Computed values

Compound  Space group  Case  Functional  Remark  Result
Hf₃Nb₂B₆  Cmmm, #65  -  r²SCAN with the coupling to phonons  -  Sommerfeld coefficient γ in r2SCAN 8.28 mJ/(mol K²)
MnGaTaO₆  P4₂nm, #102  T = 600 K  r²SCAN+U  -  lattice thermal conductivity within one 100 nm grain (a) 3.8 W/(m K); lattice thermal conductivity within one 100 nm grain (b) 3.8 W/(m K); lattice thermal conductivity within one 100 nm grain (c) 3.5 W/(m K)
IrPt₅  C2/m, #12  -  HSE12  -  volume 14.9 Å³/atom
FeSi-type RuSi  -  -  DFT-r2SCAN  -  electronic permittivity 34.5; ionic permittivity 15.2; refractive index 5.88; birefringence 0.000; reflectance below the gap 0.503; electronic polarisability 5.70 Å³ per formula unit
Y₄ZnSeS₂  P2/m, #10  -  DFT-r2SCAN  -  nearest neighbours (Y–S) 2.78 Å; nearest neighbours (Y–Zn) 2.83 Å; nearest neighbours (Y–Se) 2.88 Å
TaNbCN  Pmma, #51  -  PET-OMat-S (machine-learned potential)  without LO-TO splitting  highest zone-center phonon 746 cm-1
Ni₂B  I4/mcm, #140  -  DFT-r2SCAN  -  permittivity at 633 nm (ε1) 1.6; permittivity at 633 nm (ε2) 21
NaLiPu₂Se₄  Cmcm, #63  -  r²SCAN+rVV10  -  nearest neighbours (Li–Se) 2.49 Å; nearest neighbours (Pu–Se) 2.90 Å; nearest neighbours (Na–Se) 3.07 Å